Simulation summary

Crystal  Symmetry  Case  Functional  Result
Sc2CaO  R-3m  NM calculation  r²SCAN  heat of formation -1.38 eV/atom
Al2Bi2Ba3O3  R32  elements: metals  r²SCAN  formation energy E_f of the most favorable swap defect between two different elements 3.59 eV